Crystal & Space group & System & Theory & Remark & (1+/1-) transition level above the valence band [eV] & (1+/1-) transition level below the conduction band [eV] \\
\hline
Ag₂InGaS₄ & #82 & interstitial hydrogen & r2SCAN with HSE06 band edges & - & 1.69 & 0.14 \\
SrZr₄(AsO₄)₆ & #148 & antisite arsenic on the zirconium sublattice, Wyck. 6c, x/a = 0, y/b = 0, z/c = 0.36 & r2SCAN with HSE06 band edges & further charges may be stable & 3.12 & 3.28 \\